Crystal  Space group  System  Theory  Remark  Calculated band gap E$_{g}$ [eV]  observed
orthorhombic Ti$_{2}$Ni$_{3}$  Cmcm  (001) face, thickness t = 8.5 Å  hybrid DFT (HSE06)  -  0.0  -
tetragonal FeNi$_{4}$Zn$_{2}$Sn  P4/mmm  -  hybrid DFT (HSE06)  not the ground state  0.0  -
monoclinic TlInF$_{3}$  C2/m  -  HISS  -  3.6  -
rhombohedral Cu$_{3}$VTeS$_{3}$  R3m  -  hybrid DFT (HSE06)  -  1.6  -
orthorhombic C$_{12}$H$_{8}$N$_{2}$O$_{4}$S$_{3}$  P2$_{1}$2$_{1}$2  -  hybrid DFT (HSE06)  -  3.0  -
monoclinic Hf$_{4}$Te$_{3}$Se  C2  -  mBJ  -  0.0  -
trigonal PbCdS$_{2}$  P3m1  -  DFT-LDA  -  1.0  -
orthorhombic Au$_{2}$GeSe$_{3}$  Cmc2$_{1}$  biaxial ε$_{∥}$ = +1.5%, (100) plane  HSE06+D3(BJ)  -  1.6  -
spinel Lu$_{2}$CdSe$_{4}$  -  -  hybrid DFT (HSE06)  -  1.5  -
Rb2CuFeCl6  Fm-3m  -  r2SCAN+U  -  0.5  -
ZrSnGe  P4/nmm  -  DFT (r2SCAN)  -  0.0  -
monoclinic In$_{2}$Te$_{2}$S$_{3}$  C2/m  -  HSE06+D3  -  1.0  -
monoclinic copper zinc germanium sulfide  Pc  -  DFT (r2SCAN)  -  1.1  Cu2ZnGeS4 (orthorhombic, Pmn21): band gap = 2.1 eV
SrGeP2O8  C2/m  +2.4% biaxial strain in the (001) plane  DD-r2SCANH  -  8.1  -
trigonal NaLi$_{2}$LaP$_{2}$  P$\bar{3}$m1  -  hybrid DFT (HSE06)  -  1.2  -
tetragonal ScZr$_{2}$Al  I4/mmm  -  r2SCAN+SOC  -  0.0  -
rhombohedral AuIn$_{2}$Te  R$\bar{3}$m  -  r2SCAN+rVV10  -  0.0  -
Ba2GaAl7  P-4m2  -  hybrid DFT (HSE06)  -  0.0  -
BaIrSbO6  P312  -  hybrid DFT (HSE06)  -  1.6  -
tetragonal KH$_{4}$Cl$_{5}$  I4$_{1}$/a  -  hybrid DFT (HSE06)  -  7.0  -
trigonal Mo$_{3}$SeCl$_{7}$  P3m1  -  r2SCAN+U+rVV10  -  2.9  -
monoclinic InNbP$_{2}$O$_{8}$  C2/m  at a pressure of 9 GPa  DFT (PBEsol)  doubtful: the gap is so narrow that the bands may be crossed or inverted  0.0  -
orthorhombic Ca$_{2}$HgAsP  Cmc2$_{1}$  -  hybrid DFT (HSE06)  -  1.1  -
trigonal ScHf$_{3}$C$_{2}$S$_{2}$  P3m1  -  DFT (r2SCAN)  -  0.0  -